tetragonal ZnIn2Te4 [P-42m] by r2SCAN+rVV10 => mh (∥ ab) 0.52 m₀, hole effective mass along [001] 0.62 m₀
alpha-GaPO4 [P3_121], 600 K by r2SCAN => frequency below which phonons contribute 90% of κL 130 cm⁻¹
monoclinic BaNiReO6 [C2] by r2SCAN+U => effective electron mass at 8° to the [101] direction 2.2 m₀, electron mass parallel to the b-axis 3.8 m₀, effective electron mass at 4° to the [10−1] direction 7.6 m₀
monoclinic NaZnPO4 [P2_1/c], Mn substitutional on Zn (MnZn), optimal growth conditions for forming the defect by r2SCAN with HSE06 band edges => defect formation energy ΔHD,q (q = +2, EF = EV) -1.81 eV, defect formation energy ΔHD,q (q = +1, EF = EV) -1.61 eV
YGaTe2 [Amm2] by PBEsol (remark: doubtful: the gap is so narrow that the bands may be inverted) => conduction-band effective mass 0.10 m₀
orthorhombic Ca2MgPtAl3Ge2 [Amm2] by r2SCAN => C44 60.7 GPa, C55 69.4 GPa, C66 64.8 GPa
monoclinic BaAl2O4 [C2] by PBEsol => mean interatomic distance between barium and its 5 nearest neighbouring atoms 2.854 Å
monoclinic Sc4CS [C2/m] by r2SCAN => Drude plasma frequency 2.28 eV, rms band velocity at the Fermi level 2.59 ×10⁵ m/s, product of resistivity and mean free path 25.3 ×10⁻¹⁶ Ω m², plasma frequency along the direction where it is lowest 2.18 eV, Drude plasma energy (maximum over directions) 2.36 eV, electrical resistivity times electron mean free path (ρ·λ) for transport along the best axis 23.1 ×10⁻¹⁶ Ω m²
hexagonal LiSrP [P-6m2], (11-20) biaxial strain, ε = -2.4% by LDA => cell volume per atom 20.3 Å³ per atom
orthorhombic HgAlNO [Pmma] by TASK => calculated electronic band gap 3.40 eV
rhombohedral Ba3Al3P5 [R-3c], negative charge carriers (e⁻) by r2SCAN + SOC => (PF/τ)_max (300 K) 6.2 ×10¹⁰ W/(m K² s), (PF/τ)_max (600 K) 7.8 ×10¹⁰ W/(m K² s), (PF/τ)_max (900 K) 8.8 ×10¹⁰ W/(m K² s)
tetragonal Ba2SrCaAu [P4/mmm] by PET-OMat-S (machine-learned potential) (remark: without LO-TO splitting) => top zone-centre optical mode 186 cm⁻¹
tetragonal Sc3ZrCu2 [P4/mmm], +2.4% biaxial strain parallel to (001), zero out-of-plane strain by PET-OMat-S (machine-learned potential) => lowest zone-centre optic mode frequency (negative when imaginary) 85.83 cm⁻¹
Na2LiAuSe2 [Ibam] by r2SCAN shifted to the HSE06 gap => E_onset (direct absorption, α = 1/μm) 3.65 eV, calculated optical absorption onset relative to Eg 0.61 eV, E_onset (direct absorption, α = 10/μm) 3.82 eV, α_direct at λ = 589 nm 0.00 per μm, theoretical maximum power conversion efficiency of a 0.5 μm thick solar cell from direct absorption 0.7 %
monoclinic Hg2TeBr3 [P2_1/c] by r2SCAN+rVV10 and r2SCAN => strongest IR peak position 173 cm⁻¹, absolute infrared intensity of the most intense band 73.2 km/mol, IR intensity summed over all modes 503 km/mol, highest LO frequency of the IR-active modes 190 cm⁻¹
2H-WS2 [P63/mmc], O on S's site next to Ta on W's site by HSE06 (remark: shallow levels aren't counted) => only stable charge state -1 e